Calculated properties

When BiTe2 in C2/m is calculated with r²SCAN, the unit cell volume (Z = 4) is 441.1 Å³ and the volume per atom is 36.76 Å³.